Simulation summary

* CaPbHgO4 (P2/m, no. 10): r2SCAN mean Bader effective charge QB of Ca 1.59 e, mean Bader effective charge QB of Pb 2.08 e, mean Bader effective charge QB of Hg 1.04 e, mean Bader effective charge QB of O -1.18 e
* TlCu4S3 (P4/mmm): r2SCAN excess of occupied over unoccupied states in the immediate vicinity of EF 32.8 %, electronic density of states N(E) just above or just below EF, whichever is smaller 0.34 per eV per atom
* NpNi2Si2 (I4/mmm): r2SCAN D(EF) with spin-orbit interaction 0.85 per eV per atom
* Na2HoWO4(PO4) (Ibca, no. 73): r2SCAN ω_max 1156 cm⁻¹